orthorhombic aluminium monoxycarbide (space group Pna21, no. 33), calculated at 600 K
functional: DFT-r2SCAN
lattice thermal conductivity κ_L of an individual 100 nm crystallite along the a axis: 9.7 W m-1 K-1
intragranular κ_lat along the b axis (grain size 100 nm): 12 W m-1 K-1
κ_L ∥ c (within one 100 nm grain): 12 W m-1 K-1